Simulation summary

Crystal; Symmetry; Case; Theory; Remark; Result
Mg2TiGeN4; Pmn2_1; hole transport; HSE06 with spin–orbit coupling; -; "Seebeck coefficient at 900 K and a carrier concentration of 1e+18 cm⁻³ 794 uV/K; Seebeck coefficient at 900 K and a carrier concentration of 1e+19 cm⁻³ 595 uV/K; Seebeck coefficient at 900 K and a carrier concentration of 1e+20 cm⁻³ 398 uV/K; Seebeck coefficient at 900 K and a carrier concentration of 1e+21 cm⁻³ 211 uV/K"
monoclinic CaGe2O5; -; hole transport; r2SCAN with spin–orbit coupling; -; "Seebeck coefficient at 900 K and a carrier concentration of 1e+18 cm⁻³ 814 uV/K; Seebeck coefficient at 900 K and a carrier concentration of 1e+19 cm⁻³ 616 uV/K; Seebeck coefficient at 900 K and a carrier concentration of 1e+20 cm⁻³ 417 uV/K; Seebeck coefficient at 900 K and a carrier concentration of 1e+21 cm⁻³ 219 uV/K"
CaAl2Si2-type BaCd2As2; -; electron carriers; r2SCAN with spin–orbit coupling; The undoped crystal's own electrons and holes change the coefficient by 10 μV/K or more up to 10¹⁸ per cm³ at 900 K, and the second set's often at heavier doping and lower temperature too. Those values hang on the gap, and on giving electrons and holes the same relaxation time. r2SCAN usually makes a gap too narrow. HSE06 gives these bands a gap of 0.88 eV; "Seebeck coefficient at 900 K and a carrier concentration of 1e+18 cm⁻³ -393 uV/K; Seebeck coefficient at 900 K and a carrier concentration of 1e+19 cm⁻³ -307 uV/K; Seebeck coefficient at 900 K and a carrier concentration of 1e+20 cm⁻³ -132 uV/K"
Ge2S3; Pnma; hole transport; r2SCAN with spin–orbit coupling; The undoped crystal's own electrons and holes change the coefficient by 10 μV/K or more up to 10¹⁹ per cm³ at 600 K and up to 10¹⁹ at 900 K, and the second set's often at heavier doping and lower temperature too. Those values, of which some even have their sign reversed, hang on the gap, and on giving electrons and holes the same relaxation time. r2SCAN usually makes a gap too narrow. HSE06 gives these bands a gap of 0.99 eV; "Seebeck coefficient at 900 K and a carrier concentration of 1e+18 cm⁻³ -70 uV/K; Seebeck coefficient at 900 K and a carrier concentration of 1e+19 cm⁻³ 120 uV/K; Seebeck coefficient at 900 K and a carrier concentration of 1e+20 cm⁻³ 255 uV/K; Seebeck coefficient at 900 K and a carrier concentration of 1e+21 cm⁻³ 90 uV/K"
FePSe; P2_1/c; electron carriers; r2SCAN with spin–orbit coupling; The undoped crystal's own electrons and holes change the coefficient by 10 μV/K or more up to 10¹⁸ per cm³ at 300 K, up to 10²⁰ at 600 K and up to 10²⁰ at 900 K, and the second set's often at heavier doping and lower temperature too. Those values, of which some even have their sign reversed, hang on the gap, and on giving electrons and holes the same relaxation time. r2SCAN usually makes a gap too narrow. HSE06 gives these bands a gap of 0.94 eV; "Seebeck coefficient at 900 K and a carrier concentration of 1e+18 cm⁻³ -18 uV/K; Seebeck coefficient at 900 K and a carrier concentration of 1e+19 cm⁻³ -35 uV/K; Seebeck coefficient at 900 K and a carrier concentration of 1e+20 cm⁻³ -172 uV/K; Seebeck coefficient at 900 K and a carrier concentration of 1e+21 cm⁻³ -182 uV/K"
SrCaZnP2; Cmc2_1; electron carriers; HSE06 with spin–orbit coupling; -; "Seebeck coefficient at 900 K and a carrier concentration of 1e+18 cm⁻³ -558 uV/K; Seebeck coefficient at 900 K and a carrier concentration of 1e+19 cm⁻³ -405 uV/K; Seebeck coefficient at 900 K and a carrier concentration of 1e+20 cm⁻³ -208 uV/K; Seebeck coefficient at 900 K and a carrier concentration of 1e+21 cm⁻³ -52 uV/K"
BaSrZrSnO6; F-43m; hole transport; r2SCAN with spin–orbit coupling; -; "Seebeck coefficient at 900 K and a carrier concentration of 1e+18 cm⁻³ 840 uV/K; Seebeck coefficient at 900 K and a carrier concentration of 1e+19 cm⁻³ 641 uV/K; Seebeck coefficient at 900 K and a carrier concentration of 1e+20 cm⁻³ 443 uV/K; Seebeck coefficient at 900 K and a carrier concentration of 1e+21 cm⁻³ 245 uV/K"
wurtz-stannite Li2CdSiS4; -; electron carriers; HSE06 with spin–orbit coupling; -; "Seebeck coefficient at 900 K and a carrier concentration of 1e+18 cm⁻³ -501 uV/K; Seebeck coefficient at 900 K and a carrier concentration of 1e+19 cm⁻³ -307 uV/K; Seebeck coefficient at 900 K and a carrier concentration of 1e+20 cm⁻³ -142 uV/K"
Ba2Cu2O5; Pna2_1; electron carriers; HSE06 with spin–orbit coupling; The electrons are so heavy that they may hop rather than move in bands, which the calculation assumes; "Seebeck coefficient at 900 K and a carrier concentration of 1e+18 cm⁻³ -810 uV/K; Seebeck coefficient at 900 K and a carrier concentration of 1e+19 cm⁻³ -611 uV/K; Seebeck coefficient at 900 K and a carrier concentration of 1e+20 cm⁻³ -413 uV/K; Seebeck coefficient at 900 K and a carrier concentration of 1e+21 cm⁻³ -217 uV/K"
Y4N2Te2Se; C2/m; electrons; r2SCAN with spin–orbit coupling; The undoped crystal's own electrons and holes change the coefficient by 10 μV/K or more up to 10¹⁸ per cm³ at 600 K and up to 10¹⁹ at 900 K, and the second set's often at heavier doping and lower temperature too. Those values hang on the gap, and on giving electrons and holes the same relaxation time. r2SCAN usually makes a gap too narrow. HSE06 gives these bands a gap of 1.05 eV; "Seebeck coefficient at 900 K and a carrier concentration of 1e+18 cm⁻³ -11 uV/K; Seebeck coefficient at 900 K and a carrier concentration of 1e+19 cm⁻³ -402 uV/K; Seebeck coefficient at 900 K and a carrier concentration of 1e+20 cm⁻³ -271 uV/K; Seebeck coefficient at 900 K and a carrier concentration of 1e+21 cm⁻³ -75 uV/K"
Sc2(CN2)3; C2/m; electron carriers; HSE06 with spin–orbit coupling; -; "Seebeck coefficient at 900 K and a carrier concentration of 1e+18 cm⁻³ -688 uV/K; Seebeck coefficient at 900 K and a carrier concentration of 1e+19 cm⁻³ -490 uV/K; Seebeck coefficient at 900 K and a carrier concentration of 1e+20 cm⁻³ -292 uV/K; Seebeck coefficient at 900 K and a carrier concentration of 1e+21 cm⁻³ -100 uV/K"
AsTeS2; P1; electron carriers; r2SCAN with spin–orbit coupling; The undoped crystal's own electrons and holes change the coefficient by 10 μV/K or more up to 10¹⁸ per cm³ at 900 K, and the second set's often at heavier doping and lower temperature too. Those values hang on the gap, and on giving electrons and holes the same relaxation time. r2SCAN usually makes a gap too narrow. HSE06 gives these bands a gap of 1.45 eV; "Seebeck coefficient at 900 K and a carrier concentration of 1e+18 cm⁻³ -568 uV/K; Seebeck coefficient at 900 K and a carrier concentration of 1e+19 cm⁻³ -430 uV/K; Seebeck coefficient at 900 K and a carrier concentration of 1e+20 cm⁻³ -237 uV/K; Seebeck coefficient at 900 K and a carrier concentration of 1e+21 cm⁻³ -78 uV/K"
Ba5Au2O8; I4/mmm; electrons; HSE06 with spin–orbit coupling; -; "Seebeck coefficient at 900 K and a carrier concentration of 1e+18 cm⁻³ -574 uV/K; Seebeck coefficient at 900 K and a carrier concentration of 1e+19 cm⁻³ -377 uV/K; Seebeck coefficient at 900 K and a carrier concentration of 1e+20 cm⁻³ -191 uV/K; Seebeck coefficient at 900 K and a carrier concentration of 1e+21 cm⁻³ -51 uV/K"
Mg2CdSe3; Cc; holes; HSE06 with spin–orbit coupling; -; "Seebeck coefficient at 900 K and a carrier concentration of 1e+18 cm⁻³ 724 uV/K; Seebeck coefficient at 900 K and a carrier concentration of 1e+19 cm⁻³ 525 uV/K; Seebeck coefficient at 900 K and a carrier concentration of 1e+20 cm⁻³ 329 uV/K; Seebeck coefficient at 900 K and a carrier concentration of 1e+21 cm⁻³ 148 uV/K"
alpha-GaGeTe; -; electron carriers; HSE06 with spin–orbit coupling; -; "Seebeck coefficient at 900 K and a carrier concentration of 1e+18 cm⁻³ -520 uV/K; Seebeck coefficient at 900 K and a carrier concentration of 1e+19 cm⁻³ -418 uV/K; Seebeck coefficient at 900 K and a carrier concentration of 1e+20 cm⁻³ -226 uV/K; Seebeck coefficient at 900 K and a carrier concentration of 1e+21 cm⁻³ -65 uV/K"
β-V2O5; -; hole transport; HSE06 with spin–orbit coupling; -; "Seebeck coefficient at 900 K and a carrier concentration of 1e+18 cm⁻³ 854 uV/K; Seebeck coefficient at 900 K and a carrier concentration of 1e+19 cm⁻³ 656 uV/K; Seebeck coefficient at 900 K and a carrier concentration of 1e+20 cm⁻³ 458 uV/K; Seebeck coefficient at 900 K and a carrier concentration of 1e+21 cm⁻³ 262 uV/K"
Sc2Rh5GeB2; P4/mbm; electrons; r2SCAN with spin–orbit coupling; The undoped crystal's own electrons and holes change the coefficient by 10 μV/K or more up to 10²¹ per cm³ at 300 K, up to 10²¹ at 600 K and up to 10²¹ at 900 K, and the second set's often at heavier doping and lower temperature too. Those values hang on the overlap, and on giving electrons and holes the same relaxation time. r2SCAN can close a real gap. HSE06 gives these bands no gap; "Seebeck coefficient at 900 K and a carrier concentration of 1e+18 cm⁻³ -34 uV/K; Seebeck coefficient at 900 K and a carrier concentration of 1e+19 cm⁻³ -34 uV/K; Seebeck coefficient at 900 K and a carrier concentration of 1e+20 cm⁻³ -33 uV/K; Seebeck coefficient at 900 K and a carrier concentration of 1e+21 cm⁻³ -32 uV/K"
SrBi2Ta2O9; Cmc2_1; hole transport; HSE06 with spin–orbit coupling; -; "Seebeck coefficient at 900 K and a carrier concentration of 1e+18 cm⁻³ 839 uV/K; Seebeck coefficient at 900 K and a carrier concentration of 1e+19 cm⁻³ 641 uV/K; Seebeck coefficient at 900 K and a carrier concentration of 1e+20 cm⁻³ 442 uV/K; Seebeck coefficient at 900 K and a carrier concentration of 1e+21 cm⁻³ 243 uV/K"
RbTbS2; R-3m; electron carriers; r2SCAN with spin–orbit coupling; -; "Seebeck coefficient at 900 K and a carrier concentration of 1e+18 cm⁻³ -677 uV/K; Seebeck coefficient at 900 K and a carrier concentration of 1e+19 cm⁻³ -479 uV/K; Seebeck coefficient at 900 K and a carrier concentration of 1e+20 cm⁻³ -284 uV/K; Seebeck coefficient at 900 K and a carrier concentration of 1e+21 cm⁻³ -115 uV/K"
KMnO4; Pnma; electrons; HSE06 with spin–orbit coupling; The electrons are so heavy that they may hop rather than move in bands, which the calculation assumes; "Seebeck coefficient at 900 K and a carrier concentration of 1e+18 cm⁻³ -851 uV/K; Seebeck coefficient at 900 K and a carrier concentration of 1e+19 cm⁻³ -652 uV/K; Seebeck coefficient at 900 K and a carrier concentration of 1e+20 cm⁻³ -454 uV/K; Seebeck coefficient at 900 K and a carrier concentration of 1e+21 cm⁻³ -255 uV/K"
BaCuSi2P3; P21/m; electrons; HSE06 with spin–orbit coupling; -; "Seebeck coefficient at 900 K and a carrier concentration of 1e+18 cm⁻³ -542 uV/K; Seebeck coefficient at 900 K and a carrier concentration of 1e+19 cm⁻³ -348 uV/K; Seebeck coefficient at 900 K and a carrier concentration of 1e+20 cm⁻³ -162 uV/K"
C5H8LiNO4; P1; electron carriers; r2SCAN with spin–orbit coupling; The electrons are so heavy that they may hop rather than move in bands, which the calculation assumes; "Seebeck coefficient at 900 K and a carrier concentration of 1e+18 cm⁻³ -788 uV/K; Seebeck coefficient at 900 K and a carrier concentration of 1e+19 cm⁻³ -589 uV/K; Seebeck coefficient at 900 K and a carrier concentration of 1e+20 cm⁻³ -391 uV/K; Seebeck coefficient at 900 K and a carrier concentration of 1e+21 cm⁻³ -192 uV/K"
Ge2TeS2; Cc; electron carriers; r2SCAN with spin–orbit coupling; -; "Seebeck coefficient at 900 K and a carrier concentration of 1e+18 cm⁻³ -724 uV/K; Seebeck coefficient at 900 K and a carrier concentration of 1e+19 cm⁻³ -531 uV/K; Seebeck coefficient at 900 K and a carrier concentration of 1e+20 cm⁻³ -335 uV/K; Seebeck coefficient at 900 K and a carrier concentration of 1e+21 cm⁻³ -146 uV/K"
Ge7Si9; P1; electron carriers; r2SCAN with spin–orbit coupling; The undoped crystal's own electrons and holes change the coefficient by 10 μV/K or more up to 10¹⁸ per cm³ at 600 K and up to 10¹⁹ at 900 K, and the second set's often at heavier doping and lower temperature too. Those values hang on the gap, and on giving electrons and holes the same relaxation time. r2SCAN usually makes a gap too narrow. HSE06 gives these bands a gap of 1.00 eV; "Seebeck coefficient at 900 K and a carrier concentration of 1e+18 cm⁻³ -130 uV/K; Seebeck coefficient at 900 K and a carrier concentration of 1e+19 cm⁻³ -429 uV/K; Seebeck coefficient at 900 K and a carrier concentration of 1e+20 cm⁻³ -267 uV/K; Seebeck coefficient at 900 K and a carrier concentration of 1e+21 cm⁻³ -106 uV/K"
Ag2AuAlF6; C2/m; electron carriers; r2SCAN with spin–orbit coupling; -; "Seebeck coefficient at 900 K and a carrier concentration of 1e+18 cm⁻³ -686 uV/K; Seebeck coefficient at 900 K and a carrier concentration of 1e+19 cm⁻³ -488 uV/K; Seebeck coefficient at 900 K and a carrier concentration of 1e+20 cm⁻³ -293 uV/K; Seebeck coefficient at 900 K and a carrier concentration of 1e+21 cm⁻³ -120 uV/K"
Ca2MgMoN4; Pmn2_1; electron carriers; HSE06 with spin–orbit coupling; -; "Seebeck coefficient at 900 K and a carrier concentration of 1e+18 cm⁻³ -769 uV/K; Seebeck coefficient at 900 K and a carrier concentration of 1e+19 cm⁻³ -571 uV/K; Seebeck coefficient at 900 K and a carrier concentration of 1e+20 cm⁻³ -373 uV/K; Seebeck coefficient at 900 K and a carrier concentration of 1e+21 cm⁻³ -179 uV/K"
BaMgSe2; Cmcm; electron carriers; r2SCAN with spin–orbit coupling; -; "Seebeck coefficient at 900 K and a carrier concentration of 1e+18 cm⁻³ -544 uV/K; Seebeck coefficient at 900 K and a carrier concentration of 1e+19 cm⁻³ -348 uV/K; Seebeck coefficient at 900 K and a carrier concentration of 1e+20 cm⁻³ -165 uV/K"
K2NiF4-type K2ZnF4; -; hole transport; HSE06 with spin–orbit coupling; -; "Seebeck coefficient at 900 K and a carrier concentration of 1e+18 cm⁻³ 786 uV/K; Seebeck coefficient at 900 K and a carrier concentration of 1e+19 cm⁻³ 588 uV/K; Seebeck coefficient at 900 K and a carrier concentration of 1e+20 cm⁻³ 392 uV/K; Seebeck coefficient at 900 K and a carrier concentration of 1e+21 cm⁻³ 216 uV/K"
tetragonal Rb2KScF6; -; hole transport; r2SCAN with spin–orbit coupling; The holes are so heavy that they may hop rather than move in bands, which the calculation assumes; "Seebeck coefficient at 900 K and a carrier concentration of 1e+18 cm⁻³ 946 uV/K; Seebeck coefficient at 900 K and a carrier concentration of 1e+19 cm⁻³ 748 uV/K; Seebeck coefficient at 900 K and a carrier concentration of 1e+20 cm⁻³ 550 uV/K; Seebeck coefficient at 900 K and a carrier concentration of 1e+21 cm⁻³ 352 uV/K"
IrPTe; Pbca; hole transport; HSE06 with spin–orbit coupling; -; "Seebeck coefficient at 900 K and a carrier concentration of 1e+18 cm⁻³ 703 uV/K; Seebeck coefficient at 900 K and a carrier concentration of 1e+19 cm⁻³ 505 uV/K; Seebeck coefficient at 900 K and a carrier concentration of 1e+20 cm⁻³ 307 uV/K; Seebeck coefficient at 900 K and a carrier concentration of 1e+21 cm⁻³ 119 uV/K"
LaGaF6; Fm-3m; electron carriers; r2SCAN with spin–orbit coupling; The electrons are so heavy that they may hop rather than move in bands, which the calculation assumes; "Seebeck coefficient at 900 K and a carrier concentration of 1e+18 cm⁻³ -955 uV/K; Seebeck coefficient at 900 K and a carrier concentration of 1e+19 cm⁻³ -762 uV/K; Seebeck coefficient at 900 K and a carrier concentration of 1e+20 cm⁻³ -565 uV/K; Seebeck coefficient at 900 K and a carrier concentration of 1e+21 cm⁻³ -370 uV/K"
Mg15ZnO16; P4/mmm; electron carriers; r2SCAN with spin–orbit coupling; -; "Seebeck coefficient at 900 K and a carrier concentration of 1e+18 cm⁻³ -510 uV/K; Seebeck coefficient at 900 K and a carrier concentration of 1e+19 cm⁻³ -314 uV/K; Seebeck coefficient at 900 K and a carrier concentration of 1e+20 cm⁻³ -137 uV/K"